Crystal & Space group & Case & Functional & Remark & Result \\
\hline
BaZr(PO$_{4}$)$_{2}$ & P$\bar{3}$m1 & positive charge carriers (holes) & r2SCAN+SOC & The holes are so heavy that they may hop rather than move in bands, which the calculation assumes & absolute Seebeck coefficient S(T = 300 K) at doping level N = 1e+18 cm⁻³ 823 μV K⁻¹; absolute Seebeck coefficient S(T = 300 K) at doping level N = 1e+19 cm⁻³ 624 μV K⁻¹; absolute Seebeck coefficient S(T = 300 K) at doping level N = 1e+20 cm⁻³ 426 μV K⁻¹; absolute Seebeck coefficient S(T = 300 K) at doping level N = 1e+21 cm⁻³ 227 μV K⁻¹ \\
TiNbRu$_{2}$Co$_{2}$ & Imm2 & +1.5% biaxial strain in the (010) plane & HSE12s & - & density of states N(E) averaged over approximately E$_{F}$ ± 0.2 eV 0.777 states/eV per atom; E$_{strained}$ − E$_{unstrained}$ 5.900 meV per atom; average of the two in-plane principal stresses (tension taken as positive) 3.140 GPa \\
LiBaCeSe$_{3}$ & Cmcm & - & r2SCAN+rVV10 & - & average Bader charge of Li 0.87 e; average Bader charge of Ba 1.48 e; average Bader charge of Ce 1.79 e; average Bader charge of Se -1.38 e \\
Ni7PtSi8 & P-1 & at 600 K & r2SCAN & - & cubic anharmonic force as a percentage of the harmonic force at classical thermal displacements 25; percentage contribution of four-phonon processes to the scattering of heat-carrying phonons 4 \\
Sc$_{8}$CO$_{3}$N$_{3}$ & R$\bar{3}$m & - & r2SCAN & metallic, and in good metals electrons carry most of the heat & Pugh's ratio B/G 1.42; longitudinal speed of sound 8.91 km s⁻¹; transverse elastic wave velocity v$_{t}$ 5.37 km s⁻¹; v$_{m}$ 5.94 km s⁻¹; Debye temperature 768 K; minimum lattice thermal conductivity κ$_{min}$ 2.1 W/mK \\
indium(I) iodide & Cmcm & on the r2SCAN+rVV10 structure & r2SCAN+rVV10 with independent particles and G0W0's gap & at long wavelengths & real part of the refractive index 2.85; Δn 0.201 \\
K$_{3}$PaSn$_{2}$Te$_{6}$ & C2/m & - & r2SCAN+SOC & - & VB spin splitting 0.00 meV; k-linear spin-splitting coefficient of the valence band 0.00 eV Å; spin splitting of the conduction band 0.00 meV; spin-splitting parameter α of the conduction band 0.00 eV Å \\
K2PmErTe4 & P2/m & - & r2SCAN+rVV10 shifted to the HSE06 gap & - & zero-frequency electronic refractive index 2.51; electronic part of the relative permittivity (ε$_{el}$) 6.30; refractive index at a wavelength of 589 nm 2.83; long-wavelength birefringence 0.183; Δn(589 nm) 0.342; direct-transition absorption onset at α = 1 × 10⁴ cm⁻¹ 2.70 eV \\